orthorhombic HfO2 (space group Pbcn) by r2SCAN+rVV10 => heat of formation -3.8 eV per atom; vs expt.: HfO2 (phase not stated): formation enthalpy -1113.5 kJ/mol (298 K)
Mg3Pd6Ag2Au (space group C2/m) by DFT-HSE06 => heat of formation -0.6 eV per atom
Nb5Ga13 (space group Cmmm) by DFT-r2SCAN => heat of formation -0.4 eV per atom
CrVSe4 (space group P2/m) by r2SCAN+rVV10 => heat of formation -0.7 eV per atom
defect chalcopyrite HgIn2Se4 by LAK => heat of formation -0.6 eV per atom
PbZrO3 (space group Pbam) by mBEEF (remark: doubtful: it includes the strain energy of another functional's geometry) => heat of formation -2.7 eV per atom
cubic CuSnBi (space group F-43m) by DFT-PBEsol => heat of formation 0.1 eV per atom
hexagonal TaNi6In (space group P-6m2) by DFT-r2SCAN => heat of formation -0.2 eV per atom